Simulation summary

We ran r2SCAN+rVV10 on CrAuSe4 (space group P2/m, No. 10) and found that its unit cell volume (Z = 1) is 132.0 Å³.
We ran PBE+U on Mg2CdV2O8 (space group P21/c) and found that its unit cell volume is 394.2 Å³ and its number of atoms in the cell is 26.
When Rb2HgF6 (space group Fm-3m, No. 225) is calculated with PET-OMat-S (machine-learned potential), the unit cell volume (Z = 4) is 715.2 Å³ and the volume per atom is 19.87 Å³.
When CaTlO6I (space group P312, No. 149) is calculated with MACE-MPA-0 (machine-learned potential), the unit cell volume (Z = 1) is 131.9 Å³.
When Pt2Pd2Zn (space group Immm, No. 71) is calculated with HSE06, the unit cell volume is 147.7 Å³ and the number of atoms in the cell is 10.
We ran PET-OMAD-S (machine-learned potential) on Ta3Al5 (space group Pmmm, No. 47) and found that its unit cell volume is 127.7 Å³ and its number of formula units Z is 1.
We ran MEAM (force field) on Co3Al4 (space group C2/m, No. 12) (remark: doubtful: it relaxed to a cell whose proportions differ from the given one's by over 8%) and found that its unit cell volume (Z = 2) is 195.2 Å³ and its volume per atom is 13.94 Å³.
When TiW2Al (space group P4/mmm, No. 123) is calculated with AM05, the unit cell volume is 61.75 Å³ and the number of atoms in the cell is 4.
We ran r²SCAN on SrEuMg2Bi4 (space group Cmcm, No. 63) and found that its unit cell volume (32 atoms) is 1009 Å³.
We ran GGA-PBE on ZnTe (space group P63/mmc) and found that its unit cell volume is 96.88 Å³, its number of atoms in the cell is 4 and its volume per atom is 24.22 Å³.
When AgTaMoS4 (space group Pmma, No. 51) is calculated with r2SCAN+rVV10, the unit cell volume (Z = 2) is 275.8 Å³.
When Hg4SSe3 (space group P-4m2, No. 115) is calculated with PET-OMAD-S (machine-learned potential), the unit cell volume is 223.3 Å³ and the number of formula units Z is 1.
We ran HSE06 on Sc3PtGa5 (space group P-62m, No. 189) and found that its unit cell volume (Z = 1) is 157.5 Å³ and its volume per atom is 17.50 Å³.
When Sc4Se3S3 (space group P21/m, No. 11) is calculated with r2SCAN+rVV10, the unit cell volume is 452.8 Å³ and the number of atoms in the cell is 20.
We ran GGA-PBE on InGaO3 (space group P63/mmc, No. 194) and found that its unit cell volume (10 atoms) is 119.9 Å³ and its volume per atom is 11.99 Å³.
When wurtzstannite silver zinc tin sulfide is calculated with GGA-PBEsol, the unit cell volume (Z = 2) is 355.9 Å³.
When CuZnAlSe3 (space group Cm) is calculated with r²SCAN, the unit cell volume (12 atoms) is 264.2 Å³.
When silver tetracyanoborate (AgBC4N4) (space group P-43m, No. 215) is calculated with vdW-DF-cx, the unit cell volume (10 atoms) is 189.1 Å³.
We ran r2SCAN+rVV10 on Na2SrPbBr6 (space group R3, No. 146) and found that its unit cell volume (hexagonal axes) is 979.5 Å³, its number of formula units Z is 3 and its volume per atom is 32.65 Å³.
We ran r²SCAN on FeSi-type ruthenium monosilicide (space group P213, No. 198) and found that its unit cell volume (8 atoms) is 104.1 Å³ and its volume per atom is 13.01 Å³.
When CsLaZr2Se6 (space group P-6m2, No. 187) is calculated with PET-OMat-S (machine-learned potential), the unit cell volume (10 atoms) is 281.0 Å³.
When W2VGe2Si4 (space group C2/m) is calculated with GGA-PBEsol, the unit cell volume (Z = 2) is 246.1 Å³.
We ran HSE06 on BaSeP2O8 (space group C2/m) and found that its unit cell volume (24 atoms) is 335.9 Å³ and its volume per atom is 13.99 Å³.
We ran r²SCAN on Sc2WC3 (space group Immm, No. 71) and found that its unit cell volume is 137.0 Å³ and its number of atoms in the cell is 12.